First-principles data

| Formula | Theory | Bandgap pressure coefficient αP [meV/GPa] | Theoretical volumetric deformation potential of the energy gap [eV] | Theoretical direct-gap volume deformation potential aV [eV] | Bulk modulus under hydrostatic loading [GPa] |
|---|---|---|---|---|---|
| stannite-type Cu2SiTe4Zn | r2SCAN+rVV10 | 28.4 | -1.70 | -3.07 | 59.9 |